Calculated properties

1. Co2AlSi2 (P-3m1): MACE-MPA-0 (machine-learned potential) ΔHf -0.54 eV atom⁻¹
2. C15 Co₂Ta: r²SCAN+rVV10, corrected for spin-orbit coupling ΔHf -0.11 eV atom⁻¹
3. BiCu₂O₆P (Pnma): r²SCAN+U ΔHf -1.62 eV atom⁻¹
4. Cu₄SrBaO₆ (C2/m): MACE-MPA-0 (machine-learned potential) ΔHf -1.42 eV atom⁻¹
5. Li11Co2O8 (Pmm2): r²SCAN+U ΔHf -1.87 eV atom⁻¹
6. YCmS₃ (Cmcm): r²SCAN ΔHf -2.33 eV atom⁻¹
7. CeNa₂RbF₆ (R3): r²SCAN+U ΔHf -3.51 eV atom⁻¹
8. AgCuF₂ (Pmma): PBEsol+D3 (remark: doubtful: it relaxed to a cell whose proportions differ from the given one's by over 8%) ΔHf -0.80 eV atom⁻¹